Computed values

At the DFT-PBE level, normal spinel Ga2MgO4 shows a unit-cell volume (56 atoms) of 604.8 Å³. According to DFT (LDA), hcp Ta (P63/mmc) has a unit-cell volume (2 atoms) of 35.56 Å³. At the DFT-HSE06 level, rhombohedral Be4Cd2S5Se (R3m) shows a unit-cell volume (hexagonal axes) of 652.7 Å³, a number of formula units Z of 3 and a volume per atom of 18.13 Å³. At the BLYP level, MgSc2Cd (Fm-3m) shows a unit-cell volume of 370.8 Å³ and a number of atoms in the cell of 16. At the AM05 level, tetragonal Al3Ir2Mn (P4/mmm) shows a unit-cell volume (Z = 1) of 77.74 Å³. At the DFT (LDA) level, NbRuSb half-Heusler shows a unit-cell volume of 224.0 Å³ and a number of formula units Z of 4. At the DFT-r2SCAN level, Hf2Fe2Ir2ZnAl (P-4m2) shows a unit-cell volume of 120.7 Å³ and a number of atoms in the cell of 8. At the DFT-r2SCAN level, Y3FeIn2Al3 (P-62m) shows a unit-cell volume of 195.8 Å³ and a number of atoms in the cell of 9. At the DFT-r2SCAN level, TaNbW (Fmm2) shows a unit-cell volume (12 atoms) of 206.4 Å³ and a volume per atom of 17.20 Å³. At the HSE06+D3 level, trigonal At2CLu2 (P-3m1) shows a unit-cell volume (5 atoms) of 135.9 Å³ and a volume per atom of 27.17 Å³. According to MACE-MPA-0 (machine-learned potential), LuYO3 (P3m1) has a unit-cell volume (5 atoms) of 66.34 Å³ and a volume per atom of 13.27 Å³. According to DFT-PBE, Fe2CoPd (P4/mmm) has a unit-cell volume of 50.76 Å³ and a number of formula units Z of 1. At the DFT-r2SCAN level, Cd3In2Se6 (R3) shows a unit-cell volume (hexagonal axes, 33 atoms) of 975.1 Å³. According to DFT-r2SCAN, monoclinic CuHf2PtZr2 (Pm) has a unit-cell volume of 115.9 Å³ and a number of formula units Z of 1. According to MS-B86bl, tetragonal NiPdSi (P4/nmm) has a unit-cell volume of 82.15 Å³ and a number of atoms in the cell of 6. At the r2SCAN+U level, YCoW2O8 (Pc) shows a unit-cell volume of 286.1 Å³, a number of formula units Z of 2 and a volume per atom of 11.92 Å³. At the MACE-MPA-0+D3(BJ) (machine-learned potential) level, monoclinic Ba2Bi2O5 (P21/c) shows a unit-cell volume (Z = 2) of 345.1 Å³. According to DFT-HSE06, trigonal Mg2N2Sr (P-3m1) has a unit-cell volume of 71.25 Å³ and a number of atoms in the cell of 5. According to DFT-r2SCAN, α-NaFeO2-type HfN2Sr (R-3m) has a unit-cell volume (hexagonal axes) of 171.2 Å³, a number of formula units Z of 3 and a volume per atom of 14.27 Å³. At the MACE-MPA-0 (machine-learned potential) level, trigonal BeCdSeTe (P3m1) shows a unit-cell volume of 209.1 Å³ and a number of formula units Z of 2. At the SevenNet-0 (machine-learned potential) level, SiSe2 (C2) shows a unit-cell volume of 804.9 Å³ and a number of atoms in the cell of 24. At the SevenNet-0 (machine-learned potential) level, U2NBiS2 (P-4m2) shows a unit-cell volume of 118.5 Å³, a number of atoms in the cell of 6 and a volume per atom of 19.75 Å³. According to DFT-r2SCAN, monoclinic C3MnN3Pt (C2/m) has a unit-cell volume (32 atoms) of 488.3 Å³ and a volume per atom of 15.26 Å³. According to DFT-PBEsol, Rb2CrF6 (Fm-3m) has a unit-cell volume of 607.3 Å³ and a number of formula units Z of 4. At the DFT-PBE level, tetragonal Bi2Ni2Pr (P4/nmm) shows a unit-cell volume (10 atoms) of 221.8 Å³. According to DFT-r2SCAN, trigonal CsF6HgRh (P312) has a unit-cell volume (9 atoms) of 185.5 Å³ and a volume per atom of 20.61 Å³. At the DFT-r2SCAN level, Na2UTiS4 (P2/m) shows a unit-cell volume of 169.0 Å³, a number of formula units Z of 1 and a volume per atom of 21.13 Å³. According to PET-OMAD-S (machine-learned potential), monoclinic Ge2N8Si2SnZr (Pm) has a unit-cell volume (14 atoms) of 183.0 Å³. At the DFT-HSE06 level, orthorhombic Cs2LiO4Ta (Cmc21) shows a unit-cell volume of 669.8 Å³ and a number of atoms in the cell of 32. At the BEEF-vdW level, Pd5SnSe2 (I4/mmm) shows a unit-cell volume (Z = 2) of 312.3 Å³. At the DFT-HSE06 level, MgCrO2 (P4/mmm) (remark: not the ground state; doubtful: it relaxed to a cell whose proportions differ from the given one's by over 8%) shows a unit-cell volume (Z = 1) of 40.48 Å³. According to BEEF-vdW, β-AlF6K3 has a unit-cell volume (Z = 10) of 1647 Å³.